compound, symmetry, functional, remark, result
Ti6CN2, P4_2/mnm, r2SCAN, -, magnetic moment 0.00 μB per formula unit
UThY2As4, P2/m, r2SCAN+rVV10, -, net moment per formula unit 0.00 μB
RuCo, Cmme, PBEsol, another spin order may be lower, total magnetic moment per formula unit 2.26 μB
CuNa2As, P6_3/mmc, r2SCAN, -, net moment per formula unit 0.00 μB
RbCrSn2Cl8, P-1, r2SCAN+U+rVV10, -, net moment 0.00 μB per formula unit
Ga4MgAs2S4, I-42d, r2SCAN+rVV10, -, magnetic moment 0.00 μB/formula unit
RuScMg2O6, R3, r2SCAN, -, magnetic moment 0.00 μB/formula unit
ZnCdMgAs2, P3m1, r2SCAN+rVV10, -, net magnetic moment 0.00 μB/formula unit
PtTe2Cl6, P-1, r2SCAN+rVV10, -, magnetic moment 0.00 μB per formula unit
FeMnTa2, Fm-3m, LDA (VWN), other calculations of this phase find no net moment, total spin moment 0.77 μB per formula unit
CuCa, Pnma, r2SCAN+rVV10, -, total magnetic moment 0.00 μB/formula unit
SnHgTl2Te4, I-42m, HSE06, -, magnetic moment 0.00 μB/formula unit